Computed values

According to DFT-PBEsol, SrCdTi2N4 (P4mm) (remark: doubtful: the gap is so narrow that the bands may be inverted) has an average electron effective mass of 0.37 mₑ. According to DFT-HSE06, anhydrite III (CaSO4) (P6222) has a calculated min. direct gap of 7.60 eV. According to DFT-HSE06, LaSiP3 (Pna21) has a calculated band-gap energy of 1.11 eV. At the DFT-r2SCAN level, Y2Ni2CGe2 (C2/m) (at 8 GPa) shows a calculated band-gap energy of 0.00 eV. According to r²SCAN with HSE06 band edges, an Al substitutional on Ti in Lu2Ti4O11 (C2/c) (site 8f at 0.03 0.48 0.4) (remark: further charges may be stable) has an unpaired-spin count for q = +2 of 1, an unpaired-spin count for q = 0 of 1 and an unpaired-spin count for q = -1 of 0.00. According to DFT-r2SCAN, Sn3Ge3Se2S2Te2 (Cm) (remark: doubtful: it includes the strain energy of another functional's geometry) has an energy relative to the composition-weighted average of Sn3Ge3Se4Te2 and Sn3Ge3S4Te2 in their Cm forms of 3.712 meV atom⁻¹. According to r²SCAN+rVV10, Rb5Te3 (I4/m) has an E above hull of 0.0 meV atom⁻¹, an E_coh of 2.63 eV atom⁻¹, a crystallographic density Dx of 4.03 g/cm3 and a formation enthalpy with spin-orbit coupling of -1.171 eV atom⁻¹. At the DFT-r2SCAN level, ErYO2Se (P3m1) shows a volume of 17.0 Å³/atom. According to r²SCAN+DMFT at 600 K with a fixed double counting, paramagnetic, with an assumed rate for phonons, Fe8Ga2Si (C2/m) has a ρ_DMFT(600 K) of 145 micro-ohm cm and a DMFT thermopower in the paramagnetic state at 600 K of -7 μV/K. At the DFT-r2SCAN level, LaPd6Ge4 (P-6m2) shows a maximum ρλ over the transport axes of 22.6 ×10⁻¹⁶ Ω m². According to DFT-r2SCAN, AgMnTeO6 (P-31c) has a net spin moment of 0.22 μB per atom. At the r²SCAN+U+rVV10 level, (VO)2F4·3H2O (C2/c) shows a 1D u_rms(V) at 298 K of 0.093 Å, a 1D u_rms(O) at 298 K of 0.128 Å, a 1D u_rms(H) at 298 K of 0.177 Å and a 1D u_rms(F) at 298 K of 0.117 Å.